Calculated properties

WC predicts that CaCdCu4 in F-43m has a volume of the unit cell (Z = 4) of 363.9 Å³.
MACE-MPA-0 (machine-learned potential) gives zirconium silicon sulfide in #129 a unit-cell volume of 100.9 Å³, a number of atoms in the cell of 6 and a volume per atom of 16.81 Å³.
DFT (PBEsol) predicts that PbSiGe₂ in #115 has a cell volume V of 103.3 Å³ and a number of formula units Z of 1.
DFT (PBE) predicts that Ga₆P₃SbAs₂ in #5 has a unit cell volume of 555.8 Å³, a number of formula units Z of 2 and a volume per atom of 23.16 Å³.